{"compound": "SrCu₂As₂", "space_group": "#139", "method": "PBEsol, harmonic", "lowest Γ-point optical phonon frequency (PBEsol, negative if imaginary) [cm⁻¹]": -46, "ω_max(Γ) (PBEsol, no NAC) [cm⁻¹]": 197, "lowest cell-doubling zone-boundary phonon frequency from PBEsol (imaginary frequencies given as negative) [cm⁻¹]": -26, "PBEsol frequency of the most unstable phonon mode (negative, or 0 if no mode is unstable) [cm⁻¹]": -46, "upper edge of the PBEsol phonon spectrum [cm⁻¹]": 205}
{"compound": "PbSe (lead selenide)", "space_group": "#63", "system": "nanosheet, 1-layer slab", "method": "rev-vdW-DF2", "cleaving energy [J m-2]": 0.42}